First-principles data

| compound | space group | functional | remark | result |
|---|---|---|---|---|
| Sm3Fe6Ge2 | Im-3m | DFT (PBE) | - | cell volume 732.6 Å³; number of formula units Z 4; volume per atom 16.65 Å³ |
| Mn₅AlTe₈ | P3m1 | r2SCAN+rVV10 | - | cell volume 747.9 Å³; number of atoms in the cell 28 |
| heterogenite (HCoO₂) | R-3m | DFT (PBEsol) | - | cell volume (hexagonal axes) 90.35 Å³; number of atoms in the cell 12 |
| Li2C6H4O8S2·4H2O | P-1 | r2SCAN+rVV10 | - | cell volume (Z = 1) 299.9 Å³ |
| Pd₆PH₃ | Pmma | r2SCAN meta-GGA | - | cell volume 225.0 Å³; number of atoms in the cell 20 |
| Pd₃Pt₃Ag₂ | P2/m | HSE06 hybrid DFT | - | cell volume 124.0 Å³; number of atoms in the cell 8 |
| CuVS₂ | P-3m1 | DFT (PBE) | not the ground state | cell volume 61.32 Å³; number of formula units Z 1; volume per atom 15.33 Å³ |
| ZnCN₂ | R-3m | HSE06 hybrid DFT | - | cell volume (hexagonal axes) 129.7 Å³; number of atoms in the cell 12 |